## N-wollastonite (YSiO2N) (space group C2/c, no. 15)
r2SCAN+U, at the ground state's structure results
estimated EC − E_5d(Ce³⁺): 0.66 eV

## ZnBeTe2 (space group R3m, no. 160)
r2SCAN+rVV10 shifted to the HSE06 gap results
refractive index perpendicular to the c axis at 589 nm: 2.84
n (E ∥ c, λ = 589 nm): 2.87

## Ca2AsPO7 (space group Cm), electrons
r2SCAN + spin-orbit coupling results
peak thermoelectric power factor per relaxation time at room temperature: 3.1 ×10¹⁰ W/(m K² s)
peak thermoelectric power factor per relaxation time at 600 K: 8.4 ×10¹⁰ W/(m K² s)
peak thermoelectric power factor per relaxation time at 900 K: 14 ×10¹⁰ W/(m K² s)

## RuCoO3 (space group R-3, no. 148)
HSE06 results
maximum site-projected spin moment: 0.867 Bohr magnetons